Q: What does r2SCAN+rVV10 give for Hg2GeS4 in No. 121?
A: The in-plane (ab) hole effective mass is 0.92 m_e and the c-axis hole effective mass is 0.89 m_e.

Task: estimate the r2SCAN meta-GGA result for ThCa2Si8O20 in No. 97.
Answer: in-plane (ab) hole effective mass 22 m_e and c-axis hole effective mass 2.6 m_e

Q: What does r2SCAN+rVV10 give for C4H3BrN2O in No. 14?
A: The m*h,a is 2.0 m_e, the hole effective mass along the b axis is 3.1 m_e and the effective hole mass along the ab-plane normal is 14 m_e.

Q: What does r2SCAN+rVV10 give for ErTbRb2Se4 in No. 10?
A: The m*h,a is 0.50 m_e, the hole effective mass along the b axis is 0.50 m_e and the effective hole mass along the ab-plane normal is 3.4 m_e.

Q: What does r2SCAN+rVV10 give for Cd3SeS2 in Fdd2?
A: The m*h,a is 0.73 m_e, the c-axis hole effective mass is 0.86 m_e and the hole effective mass along the b axis is 0.99 m_e.

Task: estimate the r2SCAN meta-GGA result for OsTiLi4O6 in No. 5.
Answer: hole mass along an axis tilted 6° from [101] 2.6 m_e, hole effective mass along the b axis 5.4 m_e and hole mass along an axis tilted 5° from [10−1] 28 m_e

Q: What does r2SCAN+rVV10 give for C14H11EuN2O11 in No. 2?
A: The hole effective mass at 19° from the normal to the bc plane is 18 m_e and the effective hole mass along a direction 19 degrees from the crystallographic b axis is 20 m_e.

Task: estimate the r2SCAN meta-GGA result for Rb2KIrF6 in C2/m.
Answer: hole effective mass along the b axis 29 m_e, hole band mass in a direction inclined at 2° to [100] 36 m_e and hole effective mass mh* at 2° from the (001) normal 47 m_e

Task: estimate the r2SCAN meta-GGA result for Rb3Pm(BO3)2 in P-3m1.
Answer: in-plane (ab) hole effective mass 1.7 m_e

Task: estimate the r2SCAN+rVV10 result for C12H10N4O3 in No. 2.
Answer: hole mass along an axis tilted 5° from [1−11] 3.4 m_e and hole band mass in a direction inclined at 14° to [100] 4.4 m_e

Task: estimate the r2SCAN+rVV10 result for Na2RbSbCl6 in No. 146.
Answer: in-plane (ab) hole effective mass 16 m_e and c-axis hole effective mass 37 m_e

Q: What does r2SCAN meta-GGA give for RaLi2P2 in No. 139?
A: The in-plane (ab) hole effective mass is 1.2 m_e and the c-axis hole effective mass is 0.34 m_e.

Task: estimate the r2SCAN+U result for CrGaAg2O4 in No. 164.
Answer: in-plane (ab) hole effective mass 2.3 m_e and c-axis hole effective mass 2.0 m_e

Task: estimate the r2SCAN+U+rVV10 result for CoSb2F8 in No. 12.
Answer: hole effective mass mh* at 2° from the (001) normal 2.8 m_e, hole effective mass along the b axis 12 m_e and hole band mass in a direction inclined at 2° to [100] 15 m_e

Q: What does r2SCAN meta-GGA give for TiPuPbO6 in No. 163?
A: The in-plane (ab) hole effective mass is 1.4 m_e and the c-axis hole effective mass is 3.9 m_e.

Q: What does r2SCAN meta-GGA give for SrO in P63/mmc?
A: The in-plane (ab) hole effective mass is 3.1 m_e and the c-axis hole effective mass is 0.42 m_e.

Q: What does r2SCAN meta-GGA give for YNaSiS4 in No. 4?
A: The hole effective mass along the b axis is 1.2 m_e, the hole mass along an axis tilted 11° from [10−1] is 1.5 m_e and the effective hole mass mh parallel to [101] is 12 m_e.

Q: What does r2SCAN meta-GGA give for NiRbH3 in No. 194?
A: The in-plane (ab) hole effective mass is 8.9 m_e and the c-axis hole effective mass is 0.60 m_e.

Q: What does r2SCAN+U give for VMnAgO4 in No. 62?
A: The hole effective mass along the b axis is 2.2 m_e.

Q: What does r2SCAN+rVV10 give for CaRbI3 in No. 63?
A: The m*h,a is 1.1 m_e, the c-axis hole effective mass is 2.2 m_e and the hole effective mass along the b axis is 3.1 m_e.

Task: estimate the r2SCAN+rVV10 result for C4H18Cl4MnN8O4 in P21/c.
Answer: m*h,a 10 m_e

Q: What does r2SCAN+rVV10 give for OsKRbCl6 in No. 149?
A: The in-plane (ab) hole effective mass is 21 m_e.

Q: What does r2SCAN+U give for CrYbTeO6 in No. 163?
A: The in-plane (ab) hole effective mass is 4.2 m_e and the c-axis hole effective mass is 26 m_e.

Task: estimate the r2SCAN+rVV10 result for palladium disulfide (PdS2) in No. 14.
Answer: hole effective mass at 27° from the normal to the bc plane 0.50 m_e, hole effective mass along the b axis 3.1 m_e and effective mass of holes at 27° to the c-axis 4.1 m_e

Task: estimate the r2SCAN+rVV10 result for Bi5Ba8F in No. 82.
Answer: in-plane (ab) hole effective mass 0.54 m_e and c-axis hole effective mass 0.84 m_e

Task: estimate the r2SCAN+rVV10 result for NH4SCN in No. 14.
Answer: hole band mass in a direction inclined at 7° to [100] 2.1 m_e, hole effective mass along the b axis 5.3 m_e and hole effective mass mh* at 7° from the (001) normal 7.3 m_e

Task: estimate the r2SCAN meta-GGA result for PuGd2O6 in No. 164.
Answer: in-plane (ab) hole effective mass 1.7 m_e and c-axis hole effective mass 39 m_e

Task: estimate the r2SCAN+rVV10 result for C22H42N4NiO6 in No. 2.
Answer: effective mass of holes at 5° to the c-axis 11 m_e

Task: estimate the r2SCAN+rVV10 result for C6H11NO2 in No. 2.
Answer: effective hole mass along a direction 10 degrees from the crystallographic b axis 3.5 m_e and hole effective mass mh* at 14° from the (001) normal 13 m_e

Q: What does r2SCAN+U+rVV10 give for MnRb2Cl5 in No. 107?
A: The in-plane (ab) hole effective mass is 3.0 m_e and the c-axis hole effective mass is 1.3 m_e.

Q: What does r2SCAN meta-GGA give for Pu2BaLi2O7 in No. 139?
A: The in-plane (ab) hole effective mass is 4.5 m_e.

Q: What does r2SCAN meta-GGA give for sodium hexafluoroplatinate (Na2PtF6) in No. 150?
A: The in-plane (ab) hole effective mass is 40 m_e and the c-axis hole effective mass is 8.9 m_e.